{"formula": "CsPdBr3", "sg": "C2/m", "xc": "HSE06", "E_f [eV atom⁻¹]": -1.17}